r2SCAN+rVV10 predicts that monoclinic C10H10Br2O2 (Cc, No. 9) has an average Bader volume of C of 9.0 Å3, an average Bader volume of H of 6.5 Å3, an average Bader volume of O of 17.2 Å3 and an average Bader volume of Br of 33.5 Å3.